SrCF [C2/m, No. 12], vacancy on the Sr sublattice / r²SCAN with HSE06 band edges (remark: further charges may be stable) / zero phonon line (hole capture at charge -2) 3.45 eV
Th₂FeS₅ [C2/c, No. 15] / r2SCAN / elastic constant (C11) 141 GPa / elastic constant (C12) 62.5 GPa / elastic constant (C13) 67.0 GPa / elastic constant (C22) 104 GPa / elastic constant (C23) 82.3 GPa / elastic constant (C33) 139 GPa
In₈Mg₃Sr₃ [Immm, No. 71] / r2SCAN / unscreened plasma energy of free electrons 3.64 eV / least unscreened plasma energy over polarisations 2.91 eV / lowest plasmon 11.09 eV / plasmonic quality −ε1/ε2 at 633 nm 0.15 / sunlight absorbed by an opaque piece 36 % / daylight through a 10 nm film 16 %
SbP₃O₉ [C222₁, No. 20] / r²SCAN shifted to the HSE06 gap / refractive index at 589 nm (along a) 1.72 / refractive index at 589 nm (along b) 1.76 / refractive index at 589 nm (along c) 1.76
LaB₂O₄Cl(011) surface [P1̄, No. 2], O termination above BO, from the bulk band edges / HSE06 / surface electron affinity 1.36 eV
Pt₂MnSb [I4/mmm, No. 139], on the lattice of MnRh2Sb / OFR2 / density of states within about 0.2 eV of the Fermi level 0.569 states/eV per atom / mean Fermi velocity 4.028 10⁵ m/s / spin polarisation near the Fermi level 12.73 % / largest spin moment on one atom 3.776 μB
MoRu3 [P63/mmc] / r2SCAN / bulk modulus 321 GPa
NbLaCa₂O₆ [Pc, No. 7], at 300 K / r2SCAN / lattice thermal conductivity 1.6 W/(m K) / isotopically pure lattice thermal conductivity 1.6 W/(m K) / lattice thermal conductivity in 100 nm grains 1.4 W/(m K) / lattice thermal diffusivity 0.65 mm²/s / isochoric heat capacity 2.46 MJ/(m³ K) / heat capacity weighted anharmonic linewidth percent of frequency 5.6
SnRhDy [P6̄2m, No. 189] / r2SCAN / states at Fermi level with spin-orbit coupling 0.58 per eV per atom
Cu₃EuPb₂Sr₂O₈ [P4/mmm, No. 123] / r²SCAN+U / nearest neighbours (Cu–O) 1.86 Å / nearest neighbours (Pb–O) 2.15 Å / nearest neighbours (Eu–O) 2.43 Å / nearest neighbours (Sr–O) 2.57 Å
Ir₅Mo₄V [P4/mmm, No. 123] / r2SCAN / permittivity at 633 nm (ε1) 3.9 / permittivity at 633 nm (ε2) 34
TlRb₃At₄ [I4/mmm, No. 139] / r²SCAN+rVV10 / energy above hull 12 meV/atom / density 5.42 g/cm³ / formation energy with spin-orbit coupling -1.150 eV/atom